DFT results

Crystal & Symmetry & System & Theory & Remark & Result \\
\hline
CrF4 & C2/c & temperature: 300 K & r2SCAN+U+rVV10 & - & lattice thermal conductivity along the c axis 4.6 W/m-K \\
AuAsOS & P2_1 & nitrogen on the sulfur site (NS), Wyckoff position 2a (0.22, 0.2, 0.81) & r2SCAN with HSE06 band edges & further charges may be stable & number of unpaired electrons in the 0 charge state 1; number of unpaired electrons in the -1 charge state 0.00 \\
Sr2Ga2O5 & Pbca & - & HSE & - & calculated bandgap 4.82 eV \\
Sc2Ru2Al & Immm & under biaxial strain of +1.6% in the (001) plane & OFR2 & - & calculated bandgap 0.00 eV \\